Calculated properties

When Gd8O11(O2) (space group P2/m) is calculated with r2SCAN+rVV10, the unit cell volume (42 atoms) is 592.2 Å³. When CaZn2P2 (space group P-3m1) is calculated with PBEsol, the unit cell volume is 92.68 Å³, the number of formula units Z is 1 and the volume per atom is 18.54 Å³. When K2TlPO4 (space group Imm2) is calculated with MACE-MPA-0 (machine-learned potential), the unit cell volume is 291.3 Å³ and the number of atoms in the cell is 16. When AuPd2 (space group I4/mmm) is calculated with BEEF-vdW, the unit cell volume (6 atoms) is 100.1 Å³. When TiHfC2 (space group P63mc) is calculated with PBE, the unit cell volume is 113.3 Å³ and the number of atoms in the cell is 8. When K3FeV2O8 (space group P-3m1) is calculated with r2SCAN+U, the unit cell volume (14 atoms) is 204.1 Å³. We ran PBEsol on BaAg2 (space group P6/mmm) and found that its unit cell volume is 85.10 Å³ and its number of formula units Z is 1. When AlB2-type CaSi2 (space group P6/mmm) is calculated with r²SCAN, the unit cell volume (Z = 1) is 61.11 Å³. When HfSe2 (space group R-3m) is calculated with rev-vdW-DF2, the unit cell volume (hexagonal axes) is 230.0 Å³ and the number of atoms in the cell is 9. When Si2Sb2TeSe5 (space group P1) is calculated with optPBE-vdW, the unit cell volume is 289.5 Å³ and the number of formula units Z is 1. When HfSiZr2O8 (space group I-42m) is calculated with PBE, the unit cell volume (Z = 2) is 260.6 Å³. When Ti4Al2CN (space group P-3m1) is calculated with PBE, the unit cell volume is 109.1 Å³ and the number of formula units Z is 1. When MnFePd6 (space group Fm-3m) is calculated with PBEsol, the unit cell volume is 452.4 Å³, the number of formula units Z is 4 and the volume per atom is 14.14 Å³. When SiAsH (space group P21/m) is calculated with r2SCAN+rVV10, the unit cell volume is 231.5 Å³, the number of formula units Z is 4 and the volume per atom is 19.29 Å³. When Ta8Nb2Al (space group P-1) is calculated with r²SCAN, the unit cell volume (Z = 1) is 196.1 Å³ and the volume per atom is 17.83 Å³. When PbAcO2F (space group P21/m) is calculated with r²SCAN, the unit cell volume is 215.3 Å³ and the number of formula units Z is 2.